Computed values

Formula  Method  Remark  Result
P63/mmc NiAs(10-10) on Fddd TiSi2(111)  r2SCAN+rVV10  -  separation work 1.87 J m-2; smallest cross-interface atomic separation 2.22 angstrom; work function difference (film minus the substrate) 0.46 eV
fcc Cu (111)/trigonal SnSe2 (0001)  r2SCAN+rVV10  this method failed a lab check: work of separation  separation work 1.45 J m-2
delafossite PtCoO2 (01-12)/tetragonal PdHg (101)  r2SCAN+rVV10  -  separation work 1.60 J m-2; smallest cross-interface atomic separation 2.17 angstrom; work function difference (film minus the substrate) 0.27 eV
Pa-3 PdAs2(111) on Fm-3m SrF2(111)  r2SCAN+rVV10  this method failed a lab check: work of separation  separation work 0.56 J m-2
Fm-3m KI(110) on Ia-3 Lu2O3(110)  r2SCAN+rVV10  -  separation work 0.533 J m-2; smallest cross-interface atomic separation 2.53 angstrom; interface dipole 0.0827 eV
body-centered cubic Na (110)/tetragonal AgInSe2 (110)  r2SCAN+rVV10  this method failed a lab check: work of separation  separation work 1.20 J m-2
B1 LiH (100)/cubic GaN (100)  r2SCAN+rVV10  -  separation work 2.20 J m-2; smallest cross-interface atomic separation 1.61 angstrom; interface dipole -1.65 eV
face-centered cubic Au (110)/orthorhombic CaB2O4 (001)  r2SCAN+rVV10  this method failed a lab check: work of separation  separation work 0.539 J m-2